Within r²SCAN+rVV10, As8Se92 glass (remark: a learned potential made the glass) is found to have a density ρ of 4.21 g/cm3.

Cd2Zn2PSeSBr (space group P2221, #17) was studied in r2SCAN meta-GGA, where its density ρ equals 4.80 g/cm3 and its signed distance to the hull of all other phases (positive above) equals 47 meV atom⁻¹.